Simulation summary

r²SCAN predicts that CaAc2S4 (I-42d) has a cell volume (Z = 4) of 714.3 Å³. r²SCAN+rVV10 predicts that KNa2AsS4 (I-42m) has a cell volume of 405.4 Å³ and a number of atoms in the cell of 16.